| Formula | Symmetry | Method | Remark | Net magnetic moment [μB/formula unit] |
|---|---|---|---|---|
| Mn3Pt12Sb | P4/mmm | DFT-r2SCAN | - | 0.00 |
| CaGeF6 | Imma | DFT-r2SCAN | - | 0.00 |
| WNiP8 | P-31c | DFT-PBE | - | 0.00 |
| Ag4Ni2TeO7 | C2 | r2SCAN+U | - | 0.00 |
| Mn2FeSi | Cmcm | DFT-r2SCAN | - | 8.07 |
| NbV4C4 | I4/m | DFT-r2SCAN | - | 0.00 |
| Sc3CoNi2 | P4/mmm | DFT (LDA) | - | 0.00 |
| CuCo5 | Cmmm | HSE03 | another spin order may be lower | 9.55 |
| V2MnNi9 | P4/mmm | DFT-r2SCAN | - | 5.25 |
| Ra2LuSbO6 | Fm-3m | DFT-r2SCAN | - | 0.00 |
| copper(II) metavanadate | C2/c | r2SCAN+U | - | 0.00 |
| MgFeGa | I4mm | DFT-HSE06 | not the ground state | 2.52 |